hybrid DFT (HSE06) gives Sr4FeSbO8 in Cmmm a calculated VBM–CBM gap of 3.63 eV. hybrid DFT (HSE06) predicts that Co(OH)2 in C2/m, no. 12 has a calculated VBM–CBM gap of 4.11 eV. DFT-PBEsol gives InScO3 in Imma, no. 74 a calculated VBM–CBM gap of 1.41 eV. r²SCANh predicts that Ba3Dy2P4S16 in Pbcn (remark: 4f levels left out) has a calculated VBM–CBM gap of 3.39 eV. DFT (r2SCAN) predicts that Sr2PdPtN2 in Pmmm, no. 47 has a calculated VBM–CBM gap of 0.00 eV. hybrid DFT (HSE06) gives CsBaUO4 in I4mm, no. 107 a calculated VBM–CBM gap of 3.59 eV. hybrid DFT (HSE06) predicts that Mo2TeS3 in P3m1 has a calculated VBM–CBM gap of 0.57 eV. r²SCAN+rVV10 predicts that RbPH in P1 has a calculated VBM–CBM gap of 2.02 eV.